[r2SCAN with HSE06 band edges] TmNa2RbF6 (space group #146), native F interstitial (remark: 4f levels left out): ε(+/0) − Ev = 0.48 eV, Ec − ε(+/0) = 8.05 eV, ε(0/-) − Ev = 2.31 eV, Ec − ε(0/-) = 6.22 eV
[PET-OMAD-S (machine-learned potential)] clausthalite (PbSe) (remark: without LO-TO splitting): highest-frequency Γ mode without LO–TO splitting = 49 cm-1; vs experiment: zone-centre TO phonon = 5.4 meV (far-infrared reflection)
[r2SCAN] Pd4Mg3Y (space group #123): Mg–Pd nearest-neighbor distance = 2.77 Å, Y–Pd nearest-neighbor distance = 2.88 Å
[mTASK] GaAgSe2 (space group #72): average electron effective mass = 0.37 mₑ
[r2SCAN] Sn2NiSr (space group #166): Re εr at 633 nm wavelength = 1.4, imaginary part of the dielectric function at 633 nm = 11
[HSE06] Na6O(PO4)I (space group F-43m): theoretical band-gap energy = 4.06 eV
[r2SCAN] ZnAu6Zr (space group #12): bulk modulus B = 148 GPa
[r2SCAN] Ir4Th2LiSi3 (space group #115): Th 6d projected DOS at the Fermi level (states/eV per Th atom) = 0.79, Th 5f projected DOS at the Fermi level (states/eV per Th atom) = 0.28, Ir 5d projected DOS at the Fermi level (states/eV per Ir atom) = 0.34, Si 3p projected DOS at the Fermi level (states/eV per Si atom) = 0.37
[HSE06] Al2InVCa2S8 (space group #111): theoretical band-gap energy = 2.57 eV
[r2SCAN] Zn3Hf (space group #221): Hf–Zn nearest-neighbor distance = 2.83 Å
[r2SCAN] SnIn2Pt3 (space group #63): Pt 5d projected DOS at the Fermi level (states/eV per Pt atom) = 0.18, In 5s projected DOS at the Fermi level (states/eV per In atom) = 0.077, In 5p projected DOS at the Fermi level (states/eV per In atom) = 0.34, Sn 5s projected DOS at the Fermi level (states/eV per Sn atom) = 0.069, Sn 5p projected DOS at the Fermi level (states/eV per Sn atom) = 0.43
[r2SCAN] Pd2RuCoLa8 (space group #10): La–Co nearest-neighbor distance = 2.60 Å, La–Ru nearest-neighbor distance = 2.79 Å, La–Pd nearest-neighbor distance = 2.94 Å
[SCAN+rVV10] NiPt4Ti5Ge5 (space group #160): theoretical band-gap energy = 0.95 eV
[r2SCAN] HoB2C2 (space group #127): Eliashberg coupling constant λ = 0.51, percentage of the electron-phonon coupling constant λ from the three lowest branches = 11 %, critical temperature for superconductivity with the 4f electrons treated as nonmagnetic = 2.7 K, superconducting transition temperature from an anisotropic calculation without 4f moments = 2.9 K, Tc (McMillan, no 4f moments) = 3.3 K, Allen–Dynes Tc neglecting 4f magnetic moments = 3.4 K
[HSE06] Cd2MgBe3Se6 (space group #5): theoretical band-gap energy = 2.92 eV
[r2SCAN] EuTeO3Cl (space group #62): average Bader charge of Eu = 2.16 e, average Bader charge of Te = 2.37 e, average Bader charge of Cl = -0.76 e, average Bader charge of O = -1.26 e
[r2SCAN+rVV10] C4H12CaO10 (space group #2): average electron effective mass = 5.80 mₑ
[HSE06] MnSb2O6Se (space group #15): largest sphere-integrated Mn moment magnitude = 4.12 Bohr magnetons
[r2SCAN with spin–orbit coupling] schafarzikite-type ZnSb2O4, hole-type charge carriers: Seebeck coefficient α for a doping density of 1e+18/cm³ at 300 K = 698 μV/K, Seebeck coefficient α for a doping density of 1e+19/cm³ at 300 K = 500 μV/K, Seebeck coefficient α for a doping density of 1e+20/cm³ at 300 K = 304 μV/K, Seebeck coefficient α for a doping density of 1e+21/cm³ at 300 K = 134 μV/K
[r2SCAN] Hf8Sb2As (space group #12): average Bader charge of Hf = 0.63 e, average Bader charge of Sb = -1.64 e, average Bader charge of As = -1.71 e
[r2SCAN] Ac2LiHS3 (space group #71): main component Vzz of the EFG tensor at Li = -0.143 ×10²¹ V/m², Li quadrupolar asymmetry parameter ηQ = 0.79, unsigned quadrupole coupling constant (QCC) of Li = 0.138 MHz, highest Li NQR frequency = 0.076 MHz, main component Vzz of the EFG tensor at Ac = 12.9 ×10²¹ V/m², Ac quadrupolar asymmetry parameter ηQ = 0.48
[r2SCAN+rVV10 with HSE06 band edges] Rb2S2 (space group #189), Rb vacancy, on the 3g position, fractional coordinates 0.64, 0, 0.5 (remark: further charges may be stable): unpaired electron count at charge 0 = 1, unpaired electron count at charge -1 = 0.00
[vdW-DF3-opt1] Nb2TaS2Se4 (space group #156): volume per atom = 20.5 Å3/atom
[r2SCAN] Y2TaNbGe2 (space group P-4m2) (remark: metallic, and in good metals electrons carry most of the heat): ratio of bulk to shear moduli (K/G) = 1.83, longitudinal sound velocity vL = 4.93 km s⁻¹, transverse elastic wave velocity vt = 2.77 km s⁻¹, mean sound velocity vm = 3.08 km s⁻¹, characteristic Debye temperature Θ = 332 K, amorphous limit of the lattice thermal conductivity = 0.76 W m-1 K-1